{"formula": "Si3C", "sg": "P-4m2", "case": "300 K", "xc": "r²SCAN", "3rd-order/2nd-order force ratio in percent for thermal displacements with classical statistics": 14, "percentage contribution of four-phonon processes to the scattering of heat-carrying phonons": 4, "coherence contribution to lattice thermal conductivity in percent": 0.00}
{"formula": "Sr3Lu4O9", "sg": "R3", "case": "at 600 K", "xc": "r²SCAN", "3rd-order/2nd-order force ratio in percent for thermal displacements with classical statistics": 22, "percentage contribution of four-phonon processes to the scattering of heat-carrying phonons": 12, "coherence contribution to lattice thermal conductivity in percent": 29}
{"formula": "In4AsP3", "sg": "Amm2", "case": "600 K", "xc": "r2SCAN+rVV10", "3rd-order/2nd-order force ratio in percent for thermal displacements with classical statistics": 25, "percentage contribution of four-phonon processes to the scattering of heat-carrying phonons": 40, "coherence contribution to lattice thermal conductivity in percent": 1}
{"formula": "Nb2Co2AlSb", "sg": "I-42d", "case": "600 K", "xc": "r²SCAN", "3rd-order/2nd-order force ratio in percent for thermal displacements with classical statistics": 16, "percentage contribution of four-phonon processes to the scattering of heat-carrying phonons": 4, "coherence contribution to lattice thermal conductivity in percent": 5}